Computed values

At the r2SCAN with spin–orbit coupling level, Ag3Sn2Ge3P6 (space group I-43m) (remark: The undoped crystal's own electrons and holes change the coefficient by 10 μV/K or more up to 10¹⁸ per cm³ at 300 K, up to 10²⁰ at 600 K and up to 10²⁰ at 900 K, and the second set's often at heavier doping and lower temperature too. Those values, of which some even have their sign reversed, hang on the gap, and on giving electrons and holes the same relaxation time. r2SCAN usually makes a gap too narrow. HSE06 gives these bands a gap of 0.49 eV) shows an intrinsic S at 300 K of -246 uV/K, an intrinsic S at 600 K of -109 uV/K and an intrinsic S at 900 K of -69 uV/K.

According to HSE06 with spin–orbit coupling, WGe2 (tungsten digermanide) (space group I4/mmm) has an undoped thermopower at 300 K with ∇T along a of 4 uV/K, an undoped thermopower at 600 K with ∇T along a of 10 uV/K, an undoped thermopower at 900 K with ∇T along a of 17 uV/K, an intrinsic c-axis thermopower at 300 K of -21 uV/K, an intrinsic c-axis thermopower at 600 K of -47 uV/K and an intrinsic c-axis thermopower at 900 K of -69 uV/K.

According to r2SCAN with spin–orbit coupling, PdSe6Br2 (space group P-1) (remark: The undoped crystal's own electrons and holes change the coefficient by 10 μV/K or more up to 10¹⁹ per cm³ at 900 K, and the second set's often at heavier doping and lower temperature too. Those values hang on the gap, and on giving electrons and holes the same relaxation time. r2SCAN usually makes a gap too narrow. HSE06 gives these bands a gap of 1.60 eV) has an intrinsic thermopower along the most conductive direction at 600 K of -637 uV/K, an intrinsic thermopower along the most conductive direction at 900 K of -444 uV/K, a zero-doping Seebeck coefficient at 600 K in the second most conductive principal direction of 241 uV/K, a zero-doping Seebeck coefficient at 900 K in the second most conductive principal direction of 32 uV/K, an intrinsic Seebeck coefficient along the least conductive principal axis at 600 K of 565 uV/K and an intrinsic Seebeck coefficient along the least conductive principal axis at 900 K of 462 uV/K.

At the HSE06 with spin–orbit coupling level, CaBe2P2 (space group P-3m1) shows an intrinsic S at 900 K of -31 uV/K.

At the HSE06 with spin–orbit coupling level, BaSr2CaSb2O (space group I4mm) shows an intrinsic S at 600 K of -202 uV/K and an intrinsic S at 900 K of -184 uV/K.

According to r2SCAN with spin–orbit coupling, Sr3GaP3 (space group Cmce) (remark: The undoped crystal's own electrons and holes change the coefficient by 10 μV/K or more up to 10¹⁸ per cm³ at 900 K, and the second set's often at heavier doping and lower temperature too. Those values hang on the gap, and on giving electrons and holes the same relaxation time. r2SCAN usually makes a gap too narrow. HSE06 gives these bands a gap of 1.37 eV) has an undoped thermopower at 600 K with ∇T along a of -421 uV/K, an undoped thermopower at 900 K with ∇T along a of -308 uV/K, a Seebeck coefficient S_b of the undoped material at 600 K of -319 uV/K, a Seebeck coefficient S_b of the undoped material at 900 K of -239 uV/K, an intrinsic c-axis thermopower at 600 K of -153 uV/K and an intrinsic c-axis thermopower at 900 K of -246 uV/K.

According to r2SCAN with spin–orbit coupling, MgPd2PtO6 (space group Cmmm) (remark: The undoped crystal's own electrons and holes change the coefficient by 10 μV/K or more up to 10²⁰ per cm³ at 300 K, up to 10²⁰ at 600 K and up to 10²¹ at 900 K, and the second set's often at heavier doping and lower temperature too. Those values hang on the gap, and on giving electrons and holes the same relaxation time. r2SCAN usually makes a gap too narrow. HSE06 gives these bands a gap of 0.32 eV) has an intrinsic S at 300 K of 104 uV/K, an intrinsic S at 600 K of 98 uV/K and an intrinsic S at 900 K of 82 uV/K.

At the r2SCAN with spin–orbit coupling level, MoAl3 (space group C2/m) (remark: The undoped crystal's own electrons and holes change the coefficient by 10 μV/K or more up to 10²⁰ per cm³ at 300 K, up to 10²¹ at 600 K and up to 10²¹ at 900 K, and the second set's often at heavier doping and lower temperature too. Those values, of which some even have their sign reversed, hang on the overlap, and on giving electrons and holes the same relaxation time. HSE06 gives these bands a gap of 0.09 eV) shows an intrinsic Seebeck coefficient along the least conductive principal axis at 300 K of 140 uV/K, an intrinsic Seebeck coefficient along the least conductive principal axis at 600 K of 90 uV/K and an intrinsic Seebeck coefficient along the least conductive principal axis at 900 K of 29 uV/K.